Calculated properties

titanium oxybromide (TiOBr) (space group Pmmn), at 600 K by r²SCAN+U+rVV10 -> phononic part of the thermal conductivity 4.2 W m-1 K-1, lattice thermal conductivity without isotope scattering 4.2 W m-1 K-1, κL at 100 nm grain size 3.5 W m-1 K-1, lattice component of thermal diffusivity 2.0 mm²/s, heat capacity at constant volume (Cv) 2.10 MJ/(m³ K), heat-capacity-weighted anharmonic phonon linewidth as a percentage of frequency 4.8
AlInAg₂Sc₄ (space group R-3m), (10-10)-oriented surface, 7.0 Å film by r2SCAN -> electron work function 3.62 eV
CrMnRhGe (space group F-43m) by r2SCAN -> imaginary part of the interband dielectric function at 3 eV 18, imaginary part of the interband dielectric function at 5 eV 11
MnVBr4 (space group P2/m) by r²SCAN+U+rVV10 -> energy per unit area required to peel a layer from the bulk 13.1 meV/Å^2, exfoliation energy per atom 55 meV/atom, ionization potential (IP) of the isolated layer 6.09 eV, single-layer electron affinity 2.90 eV
CoFeSi (space group Pnma), (012)-oriented surface by r2SCAN -> specific surface energy 1.90 J m⁻²
PtRb₂C₂ (space group P-3m1) by r2SCAN -> ε_inf 6.49, ε0 − ε∞ 4.99, optical refractive index 2.55, double refraction 1.774, sub-gap reflectivity R 0.190, electronic polarisability 20.3 Å³ per formula unit
GaCd₂AgS₄ (space group Pmn2₁) by r2SCAN -> temperature coefficient of the valence band edge at 300 K (fixed lattice) 0.16 meV/K, zero-point renormalization of the valence band maximum at fixed lattice parameters 56 meV, phonon-induced shift of the valence band top at T = 300 K in a fixed cell 81 meV
FeMn₅MgO₁₂ (space group P1) by r²SCAN+U+rVV10 -> C24 0.2 GPa, C25 4.4 GPa, C26 1.7 GPa, C34 -0.3 GPa, C35 -0.1 GPa, C36 0.3 GPa
Bi₄Zn₃AgBa₂ (space group P-4m2) by r²SCAN+rVV10 -> DOS(EF) (with SOC) 0.32 per eV per atom
AlRu₄Ti₃ (space group R-3m) by SCAN -> density of states within about 0.2 eV of the Fermi energy 0.527 states/eV per atom
a-Sn₀.₇₅In₀.₁₄W₀.₁₁O₂.₀₄ by r2SCAN (remark: a learned potential made the glass) -> total dielectric constant (electronic + ionic) 15.553
HfZrTi2Fe2Ru2 (space group P-4m2) by r2SCAN -> bulk modulus B0 198 GPa